* MgAl₂Se₄(0001)/Si(111) stack: r2SCAN+rVV10 minimum interfacial distance 3.61 Å
* Si₃Ge(110) [diamond structure (100)]/Cu₂ZnSnSe₄(100) stack: r2SCAN+rVV10 minimum interfacial distance 2.23 Å, dipole-induced potential shift at the interface -0.94 eV
* LaGa₂(0001)/BaCu₂Se₂(101) stack: r2SCAN+rVV10 minimum interfacial distance 2.85 Å, dipole-induced potential shift at the interface -0.64 eV
* hexagonal C(0001)/CuRhO₂(011̄2) stack: r2SCAN+rVV10 minimum interfacial distance 2.66 Å, dipole-induced potential shift at the interface -0.70 eV
* HfTe₂(0001)/LiAlSi(110) stack: r2SCAN+rVV10 minimum interfacial distance 2.90 Å, dipole-induced potential shift at the interface 0.78 eV
* Cmcm ZrSi2(021) on P-62m CaAgP(10-10): r2SCAN+rVV10 minimum interfacial distance 2.23 Å, dipole-induced potential shift at the interface 1.37 eV
* TiSi(001)/HfSe₂(0001) stack: r2SCAN+rVV10 minimum interfacial distance 2.64 Å, dipole-induced potential shift at the interface -1.05 eV
* WTe₂(001)/YF₃(010) stack: r2SCAN+rVV10 minimum interfacial distance 3.10 Å, dipole-induced potential shift at the interface -0.11 eV
* PdCu₃(100)/RuS₂(100) stack: r2SCAN+rVV10 minimum interfacial distance 2.26 Å, dipole-induced potential shift at the interface 0.24 eV
* NiAs(101̄0)/YAlO₃(110) stack, lattice match 2: r2SCAN+rVV10 minimum interfacial distance 1.90 Å, dipole-induced potential shift at the interface 1.77 eV
* Ti(101̄0)/BeO(112̄0) stack: r2SCAN+rVV10 minimum interfacial distance 2.06 Å, dipole-induced potential shift at the interface 0.663 eV
* hexagonal C(0001)/P(010) stack: r2SCAN+rVV10 minimum interfacial distance 3.51 Å, dipole-induced potential shift at the interface -0.187 eV
* Pnma HfSi(001) on Fd-3m C(111), fit 4: r2SCAN+rVV10 minimum interfacial distance 1.97 Å
* K₂Te(111)/Si(111) stack, lattice match 2: r2SCAN+rVV10 minimum interfacial distance 2.76 Å
* Ir(110)/InGaP₂(112) [zincblende (110)] stack, lattice match 3: r2SCAN+rVV10 minimum interfacial distance 2.27 Å, dipole-induced potential shift at the interface 0.0690 eV
* NdZn(111)/CdF₂(111) stack, lattice match 2: r2SCAN+rVV10 minimum interfacial distance 2.03 Å, dipole-induced potential shift at the interface -2.12 eV
* LuIr₂(100)/Zr₃GeO₈(001) stack: r2SCAN+rVV10 minimum interfacial distance 2.06 Å, dipole-induced potential shift at the interface -0.86 eV
* Imm2 Cu2GeTe3(010) on I41/amd ZrSiO4(100): r2SCAN+rVV10 minimum interfacial distance 2.00 Å, dipole-induced potential shift at the interface -0.33 eV
* F-43m InSb(100) on P-4m2 HgCdTe2(001) [zincblende (100)]: r2SCAN+rVV10 minimum distance across the interface 2.76 Å
* PtTe(0001)/BAs(111)B stack: r2SCAN+rVV10 minimum interfacial distance 2.12 Å, dipole-induced potential shift at the interface -0.10 eV
* SiC₂N₄(110)/Li₂S(110) stack: r2SCAN+rVV10 minimum interfacial distance 1.89 Å
* ZrTe(101̄0)/ZnAl₂O₄(110) stack: r2SCAN+rVV10 minimum interfacial distance 2.29 Å, dipole-induced potential shift at the interface 0.116 eV
* I4/mmm WSi2(101) on F-43m ScNiSb(110): r2SCAN+rVV10 minimum interfacial distance 2.24 Å, dipole-induced potential shift at the interface 1.36 eV
* AgBr(100)/SiB₃(010) stack: r2SCAN+rVV10 minimum interfacial distance 2.15 Å